Simulation summary

formula; space group; method; result
rhombohedral Zr2GeAs; R-3m; r2SCAN; "number of electrons in occupied 4s states per As atom 1.5; centre of gravity of the occupied As 4s states with respect to the Fermi energy -11.88 eV; number of electrons in occupied 4p states per As atom 3.8; centre of gravity of the occupied As 4p states with respect to the Fermi energy -3.91 eV"
orthorhombic NiFeSi; Pnma; r2SCAN; "number of electrons in occupied 3d states per Fe atom 6.8; centre of gravity of the occupied Fe 3d states with respect to the Fermi energy -2.72 eV; number of electrons in occupied 3d states per Ni atom 8.9; centre of gravity of the occupied Ni 3d states with respect to the Fermi energy -2.74 eV; number of electrons in occupied 3p states per Si atom 3.2; centre of gravity of the occupied Si 3p states with respect to the Fermi energy -4.66 eV"
hexagonal AlAuLa; P-6m2; r2SCAN; "number of electrons in occupied 5d states per La atom 2.2; centre of gravity of the occupied La 5d states with respect to the Fermi energy -2.40 eV; number of electrons in occupied 4f states per La atom 0.2; centre of gravity of the occupied La 4f states with respect to the Fermi energy -1.69 eV; number of electrons in occupied 5d states per Au atom 9.5; centre of gravity of the occupied Au 5d states with respect to the Fermi energy -5.01 eV"
tetragonal TaYSi; P4/nmm; r2SCAN; "number of electrons in occupied 4d states per Y atom 2.1; centre of gravity of the occupied Y 4d states with respect to the Fermi energy -1.89 eV; number of electrons in occupied 5d states per Ta atom 4.1; centre of gravity of the occupied Ta 5d states with respect to the Fermi energy -2.04 eV; number of electrons in occupied 3p states per Si atom 3.1; centre of gravity of the occupied Si 3p states with respect to the Fermi energy -2.67 eV"
triclinic C12H14N2NiO8; P-1; r2SCAN+rVV10; "number of electrons in occupied 2p states per N atom 3.5; barycentre of the filled part of the N 2p band referenced to the valence band edge Ev -4.99 eV; number of electrons in occupied 1s states per H atom 0.5; barycentre of the filled part of the H 1s band referenced to the valence band edge Ev -7.05 eV; number of electrons in occupied 3d states per Ni atom 8.2; barycentre of the filled part of the Ni 3d band referenced to the valence band edge Ev -1.30 eV"
HfPd4Zn3; Pmma; r2SCAN; "number of electrons in occupied 5d states per Hf atom 3.1; centre of gravity of the occupied Hf 5d states with respect to the Fermi energy -3.22 eV; number of electrons in occupied 4d states per Pd atom 9.4; centre of gravity of the occupied Pd 4d states with respect to the Fermi energy -3.62 eV; number of electrons in occupied 3d states per Zn atom 10; centre of gravity of the occupied Zn 3d states with respect to the Fermi energy -7.51 eV"
Ba2MgIrO6; Fm-3m; r2SCAN; "number of electrons in occupied 5p states per Ba atom 5.9; barycentre of the filled part of the Ba 5p band referenced to the valence band edge Ev -10.91 eV; number of electrons in occupied 5d states per Ir atom 6.1; barycentre of the filled part of the Ir 5d band referenced to the valence band edge Ev -5.12 eV; number of electrons in occupied 2p states per O atom 5.1; barycentre of the filled part of the O 2p band referenced to the valence band edge Ev -2.79 eV"
orthorhombic InRu2Y2; Immm; r2SCAN; "number of electrons in occupied 4d states per Y atom 1.9; centre of gravity of the occupied Y 4d states with respect to the Fermi energy -2.01 eV; number of electrons in occupied 4d states per Ru atom 7.5; centre of gravity of the occupied Ru 4d states with respect to the Fermi energy -1.97 eV; number of electrons in occupied 5s states per In atom 1.1; centre of gravity of the occupied In 5s states with respect to the Fermi energy -6.17 eV"
BaSrIr2N2; P-4m2; r2SCAN; "number of electrons in occupied 5p states per Ba atom 6.0; centre of gravity of the occupied Ba 5p states with respect to the Fermi energy -13.17 eV; number of electrons in occupied 5d states per Ir atom 7.7; centre of gravity of the occupied Ir 5d states with respect to the Fermi energy -2.45 eV; number of electrons in occupied 2p states per N atom 4.2; centre of gravity of the occupied N 2p states with respect to the Fermi energy -4.69 eV"
orthorhombic CrVC; Fdd2; r2SCAN; "number of electrons in occupied 3d states per V atom 3.9; centre of gravity of the occupied V 3d states with respect to the Fermi energy -2.48 eV; number of electrons in occupied 3d states per Cr atom 5.0; centre of gravity of the occupied Cr 3d states with respect to the Fermi energy -2.64 eV; number of electrons in occupied 2p states per C atom 3.3; centre of gravity of the occupied C 2p states with respect to the Fermi energy -4.83 eV"
orthorhombic Bi2Ir2NbSc; Pmn21; r2SCAN; "number of electrons in occupied 6s states per Bi atom 1.6; barycentre of the filled part of the Bi 6s band referenced to the valence band edge Ev -11.85 eV; number of electrons in occupied 6p states per Bi atom 3.5; barycentre of the filled part of the Bi 6p band referenced to the valence band edge Ev -3.74 eV"
orthorhombic Ga4Ir3Ru; Pmmm; r2SCAN; "number of electrons in occupied 4p states per Ga atom 2.1; centre of gravity of the occupied Ga 4p states with respect to the Fermi energy -5.09 eV"
tetragonal RhOsGdSi2; I-4m2; r2SCAN; "number of electrons in occupied 5d states per Gd atom 2.1; centre of gravity of the occupied Gd 5d states with respect to the Fermi energy -3.00 eV; number of electrons in occupied 4f states per Gd atom 7.1; centre of gravity of the occupied Gd 4f states with respect to the Fermi energy -5.17 eV; number of electrons in occupied 5d states per Os atom 7.2; centre of gravity of the occupied Os 5d states with respect to the Fermi energy -2.84 eV"
monoclinic GaYBaS4; P21/m; r2SCAN+rVV10; "number of electrons in occupied 3p states per S atom 4.9; barycentre of the filled part of the S 3p band referenced to the valence band edge Ev -2.16 eV"
orthorhombic Ti4CSb2; Pbam; r2SCAN; "number of electrons in occupied 5p states per Sb atom 3.7; centre of gravity of the occupied Sb 5p states with respect to the Fermi energy -3.69 eV"
orthorhombic Zn6Au5Pt; Immm; r2SCAN; "number of electrons in occupied 5d states per Pt atom 9.4; centre of gravity of the occupied Pt 5d states with respect to the Fermi energy -3.38 eV; number of electrons in occupied 5d states per Au atom 9.8; centre of gravity of the occupied Au 5d states with respect to the Fermi energy -5.12 eV; number of electrons in occupied 3d states per Zn atom 10; centre of gravity of the occupied Zn 3d states with respect to the Fermi energy -7.83 eV"